Computed values

According to r²SCAN, Na5AlP2O8F2 [P-3] has an Al-site Vzz of -0.52 ×10²¹ V/m², an electric field gradient asymmetry η at the aluminum nucleus of 0.71, a magnitude of the Al quadrupole coupling constant of 1.86 MHz, a maximum aluminum nuclear quadrupole resonance (NQR) frequency of 0.515 MHz, a P-site Vzz of -2.47 ×10²¹ V/m² and an electric field gradient asymmetry η at the phosphorus nucleus of 0.95. According to r²SCAN, Ca2MnWN4 [Pmn21] (at 600 K) has a median phonon mean free path for heat conduction of 27 nm, a thermal-conductivity-weighted median phonon group velocity of 2.9 km/s and a median τph (heat carriers) of 8.4 ps.